Simulation summary

r²SCAN run on V4SiSe4S4 (F-43m, no. 216) finished: separation of the two highest valence bands in the VBM spin channel = 0.00 eV
r²SCAN run on Cs4KAg3F12 (I4/mmm, no. 139) finished: separation of the two highest valence bands in the VBM spin channel = 0.00 eV
r2SCAN+U+rVV10 run on BaCoCl4 (I41/amd) finished: separation of the two highest valence bands in the VBM spin channel = 0.00 eV
r2SCAN+rVV10 run on C20H28Cl2CoN8O12 (P-1, no. 2) finished: separation of the two highest valence bands in the VBM spin channel = 0.03 eV, energy distance to the opposite-spin VBM = 0.01 eV
r²SCAN run on AgPd(SO4)2 (C2/m, no. 12) finished: separation of the two highest valence bands in the VBM spin channel = 0.15 eV
r2SCAN+rVV10 run on C14H20CoN10O8 (P-1) finished: separation of the two highest valence bands in the VBM spin channel = 0.04 eV, energy distance to the opposite-spin VBM = 0.85 eV
r²SCAN run on Gd2O2(CO3) (Ama2) finished: separation of the two highest valence bands in the VBM spin channel = 0.00 eV
r²SCAN run on ThCr2Si2-type RbCo2Se2 (I4/mmm, no. 139) finished: separation of the two highest valence bands in the VBM spin channel = 0.29 eV
r2SCAN+rVV10 run on KTlPaCl6 (P-31c, no. 163) finished: separation of the two highest valence bands in the VBM spin channel = 0.00 eV, energy distance to the opposite-spin VBM = 2.33 eV
r2SCAN+U run on CsKWF6 (P-31c) finished: separation of the two highest valence bands in the VBM spin channel = 0.00 eV
r²SCAN run on LiTlNpS3 (Cmcm, no. 63) finished: separation of the two highest valence bands in the VBM spin channel = 0.02 eV
r²SCAN run on Cu6OF11 (P1) finished: separation of the two highest valence bands in the VBM spin channel = 0.02 eV
r2SCAN+U run on CdInCrO4 (Imma, no. 74) finished: separation of the two highest valence bands in the VBM spin channel = 0.00 eV
r2SCAN+rVV10 run on C10H16Cl4CuN2 (P1, no. 1) finished: separation of the two highest valence bands in the VBM spin channel = 0.05 eV, energy distance to the opposite-spin VBM = 0.00 eV
r²SCAN run on Sr2SmCu2TaO8 (P4/mmm, no. 123) finished: separation of the two highest valence bands in the VBM spin channel = 0.00 eV
r2SCAN+rVV10 run on Sc2VTe4 (Cm, no. 8) finished: separation of the two highest valence bands in the VBM spin channel = 0.01 eV
r2SCAN+U run on K2Ni2(SO4)3 (P213) finished: separation of the two highest valence bands in the VBM spin channel = 0.00 eV
r2SCAN+U run on Ca2VO3 (Immm, no. 71) finished: separation of the two highest valence bands in the VBM spin channel = 0.04 eV
r²SCAN run on PdGaF6 (P-1) finished: separation of the two highest valence bands in the VBM spin channel = 0.85 eV
r2SCAN+U run on MnHfTiO6 (P4_2nm, no. 102) finished: separation of the two highest valence bands in the VBM spin channel = 0.28 eV
r²SCAN run on Pa3PuN7 (Cmcm, no. 63) finished: separation of the two highest valence bands in the VBM spin channel = 0.11 eV
r²SCAN run on LiMgHgF6 (C2/c, no. 15) finished: separation of the two highest valence bands in the VBM spin channel = 0.00 eV
r2SCAN+U run on alpha-CoV2O6 finished: separation of the two highest valence bands in the VBM spin channel = 0.07 eV
r2SCAN+rVV10 run on Rb2NbI6 (C2/m) finished: separation of the two highest valence bands in the VBM spin channel = 0.07 eV